Simulation summary

Within r2SCAN, LaNiAl11 [C2/m] is found to have a bulk elastic modulus of 89 GPa.